Within r2SCAN + spin-orbit coupling, holes in CdGaON (space group Pca21) (remark: The undoped crystal's own electrons and holes change the coefficient by 10 μV/K or more up to 10¹⁸ per cm³ at 900 K, and the second set's often at heavier doping and lower temperature too. Those values hang on the gap, and on giving electrons and holes the same relaxation time. r2SCAN usually makes a gap too narrow. HSE06 gives these bands a gap of 1.64 eV) is found to have a Seebeck coefficient at 900 K (doping 1e+18 per cm³) of 244 μV/K, a Seebeck coefficient at 900 K (doping 1e+19 per cm³) of 540 μV/K, a Seebeck coefficient at 900 K (doping 1e+20 per cm³) of 351 μV/K and a Seebeck coefficient at 900 K (doping 1e+21 per cm³) of 161 μV/K.

Conduction electrons in AuYBaTeSe2 (space group Cmcm, No. 63) was studied in HSE06 + spin-orbit coupling, where its Seebeck coefficient at 900 K (doping 1e+18 per cm³) equals -648 μV/K, its Seebeck coefficient at 900 K (doping 1e+19 per cm³) equals -450 μV/K, its Seebeck coefficient at 900 K (doping 1e+20 per cm³) equals -255 μV/K and its Seebeck coefficient at 900 K (doping 1e+21 per cm³) equals -90 μV/K.

Within HSE06 + spin-orbit coupling, p-type transport in WYN3 (space group P2_1/m, No. 11) is found to have a Seebeck coefficient at 900 K (doping 1e+18 per cm³) of 761 μV/K, a Seebeck coefficient at 900 K (doping 1e+19 per cm³) of 563 μV/K, a Seebeck coefficient at 900 K (doping 1e+20 per cm³) of 366 μV/K and a Seebeck coefficient at 900 K (doping 1e+21 per cm³) of 174 μV/K.

Electrons in BaAl2Te2Se2 (space group Cccm) was studied in r2SCAN + spin-orbit coupling, where its Seebeck coefficient at 900 K (doping 1e+18 per cm³) equals -556 μV/K, its Seebeck coefficient at 900 K (doping 1e+19 per cm³) equals -360 μV/K, its Seebeck coefficient at 900 K (doping 1e+20 per cm³) equals -186 μV/K and its Seebeck coefficient at 900 K (doping 1e+21 per cm³) equals -93 μV/K.

Within r2SCAN + spin-orbit coupling, holes in LaBiS3 (space group P21/m) (remark: The undoped crystal's own electrons and holes change the coefficient by 10 μV/K or more up to 10¹⁸ per cm³ at 900 K, and the second set's often at heavier doping and lower temperature too. Those values hang on the gap, and on giving electrons and holes the same relaxation time. r2SCAN usually makes a gap too narrow. HSE06 gives these bands a gap of 1.32 eV) is found to have a Seebeck coefficient at 900 K (doping 1e+18 per cm³) of 479 μV/K, a Seebeck coefficient at 900 K (doping 1e+19 per cm³) of 496 μV/K, a Seebeck coefficient at 900 K (doping 1e+20 per cm³) of 300 μV/K and a Seebeck coefficient at 900 K (doping 1e+21 per cm³) of 107 μV/K.

Within HSE06 + spin-orbit coupling, p-type transport in AlZnPS (space group R3m, No. 160) is found to have a Seebeck coefficient at 900 K (doping 1e+18 per cm³) of 692 μV/K, a Seebeck coefficient at 900 K (doping 1e+19 per cm³) of 494 μV/K, a Seebeck coefficient at 900 K (doping 1e+20 per cm³) of 299 μV/K and a Seebeck coefficient at 900 K (doping 1e+21 per cm³) of 129 μV/K.

Within HSE06 + spin-orbit coupling, conduction electrons in Pt3Cs2S4 (space group Fmmm, No. 69) is found to have a Seebeck coefficient at 900 K (doping 1e+18 per cm³) of -772 μV/K, a Seebeck coefficient at 900 K (doping 1e+19 per cm³) of -574 μV/K, a Seebeck coefficient at 900 K (doping 1e+20 per cm³) of -376 μV/K and a Seebeck coefficient at 900 K (doping 1e+21 per cm³) of -177 μV/K.

P-type transport in PdNi3Zr2HfAs4 (space group Pm, No. 6) was studied in HSE06 + spin-orbit coupling, where its Seebeck coefficient at 900 K (doping 1e+18 per cm³) equals 0 μV/K, its Seebeck coefficient at 900 K (doping 1e+19 per cm³) equals 0 μV/K, its Seebeck coefficient at 900 K (doping 1e+20 per cm³) equals 4 μV/K and its Seebeck coefficient at 900 K (doping 1e+21 per cm³) equals 20 μV/K.

Within r2SCAN + spin-orbit coupling, p-type transport in double perovskite calcium magnesium tungstate (remark: The holes are so heavy that they may hop rather than move in bands, which the calculation assumes) is found to have a Seebeck coefficient at 900 K (doping 1e+18 per cm³) of 942 μV/K, a Seebeck coefficient at 900 K (doping 1e+19 per cm³) of 744 μV/K, a Seebeck coefficient at 900 K (doping 1e+20 per cm³) of 546 μV/K and a Seebeck coefficient at 900 K (doping 1e+21 per cm³) of 350 μV/K.

Conduction electrons in Ba2OI2 (space group Ibam, No. 72) was studied in r2SCAN + spin-orbit coupling, where its Seebeck coefficient at 900 K (doping 1e+18 per cm³) equals -558 μV/K, its Seebeck coefficient at 900 K (doping 1e+19 per cm³) equals -361 μV/K and its Seebeck coefficient at 900 K (doping 1e+20 per cm³) equals -176 μV/K.

Within r2SCAN + spin-orbit coupling, conduction electrons in SnAu2F8 (space group P-1, No. 2) is found to have a Seebeck coefficient at 900 K (doping 1e+18 per cm³) of -811 μV/K, a Seebeck coefficient at 900 K (doping 1e+19 per cm³) of -614 μV/K, a Seebeck coefficient at 900 K (doping 1e+20 per cm³) of -415 μV/K and a Seebeck coefficient at 900 K (doping 1e+21 per cm³) of -211 μV/K.

Within r2SCAN + spin-orbit coupling, conduction electrons in C4H6AgN3O3S (space group P-1, No. 2) is found to have a Seebeck coefficient at 900 K (doping 1e+18 per cm³) of -703 μV/K, a Seebeck coefficient at 900 K (doping 1e+19 per cm³) of -505 μV/K, a Seebeck coefficient at 900 K (doping 1e+20 per cm³) of -306 μV/K and a Seebeck coefficient at 900 K (doping 1e+21 per cm³) of -106 μV/K.